hybrid DFT (HSE06) gives the As_Ge–v_Ge center in diamond-cubic Ge (Fd-3m) an acceptor ionization energy (0/−1) of 0.16 eV, an Ec − ε(0/−1) of 0.59 eV, an ε(−1/−2) − Ev of 0.39 eV, an Ec − ε(−1/−2) of 0.36 eV, an ε(−2/−3) − Ev of 0.59 eV and an Ec − ε(−2/−3) of 0.16 eV. hybrid DFT (HSE06) predicts that the point defect v_La in LaZnSbO (P4/nmm) has an acceptor ionization energy (0/−1) of 0.01 eV, an Ec − ε(0/−1) of 0.57 eV, an ε(−1/−2) − Ev of 0.05 eV, an Ec − ε(−1/−2) of 0.53 eV, an ε(−2/−3) − Ev of 0.11 eV and an Ec − ε(−2/−3) of 0.47 eV.